First-principles data

crystal	symmetry	case	theory	remark	result	expt.
NaCaVF₆	P4₂nm, No. 102	-	r²SCAN with spin–orbit coupling	-	V orbital magnetic moment (spin quantization axis along c) -0.040 Bohr magnetons; V orbital magnetic moment (spin quantization axis along a) -0.032 Bohr magnetons	-
CaNi₅	P6/mmm, No. 191	-	DFT-r2SCAN	-	volumetric mass density 6.90 g/cc; energy relative to the most stable decomposition products 1 meV atom⁻¹; E_coh 4.30 eV atom⁻¹; electronic density of states at the Fermi level N(EF) 0.87 per eV per atom	density 6.61 g/cm³ (CaCu5 type, calculated from lattice parameters)
LiNdP₄O₁₂	C2/c, No. 15	-	DFT-r2SCAN	-	mean on-site interatomic force constant (IFC) for Li 70 N/m; mean on-site interatomic force constant (IFC) for Nd 215 N/m; mean on-site interatomic force constant (IFC) for P 1040 N/m; mean on-site interatomic force constant (IFC) for O 391 N/m	-
Ca₃Au₄Ga₄	Immm, No. 71	-	DFT-r2SCAN	-	imaginary part of the dielectric constant due to interband transitions at 0.5 eV 90; imaginary part of the dielectric constant due to interband transitions at 0.75 eV 55; imaginary part of the dielectric constant due to interband transitions at 1 eV 41; imaginary part of the dielectric constant due to interband transitions at 1.25 eV 25; imaginary part of the dielectric constant due to interband transitions at 1.5 eV 16; imaginary part of the dielectric constant due to interband transitions at 2 eV 8.6	-
LiTaS3	R3c	-	DFT-PBEsol	doubtful	⟨ε∞⟩ 19.34; orientationally averaged refractive index in the long-wavelength limit 4.398	-
Mg₂ScSn	P4/mmm, No. 123	-	BEEF-vdW	-	lowest zone-center optical phonon frequency (negative if imaginary) 141.9 1/cm	-
Ga₂Sn₄BiAs	P1, No. 1	-	DFT-HSE06	-	electronic density of states near the Fermi level (within about 0.4 eV) 0.102 states/eV per atom	-
Pd₂AuBi₂	C2/m, No. 12	-	DFT-r2SCAN	-	R(450 nm) 61 %; R(550 nm) 62 %; R(633 nm) 63 %; R(650 nm) 63 %	-
RbK2PdF6	P21/c	-	DFT-r2SCAN	-	opposite-spin valence band edge below the VBM 1.17 eV; energy of the other spin channel's band edge above the conduction band minimum 0.54 eV	-
R3m GeTe(11-20) on I4/mmm Ba2ZrO4(001)	-	-	r²SCAN+rVV10	-	work of separation W_sep 0.723 J m⁻²; shortest distance across the interface 1.76 Å; interface dipole potential 1.81 eV	-
BiMgO₂F	P4mm, No. 99	T = 300 K	r²SCAN+rVV10	-	lattice thermal conductivity κL in the a direction 9.6 W/(m K); LTC along the b-axis 9.6 W/(m K); κ_lat (c axis) 3.7 W/(m K)	-
La2PdSn	Amm2	-	DFT-r2SCAN	-	shortest Pd–Sn distance 2.95 Å; shortest La–Pd distance 3.22 Å	-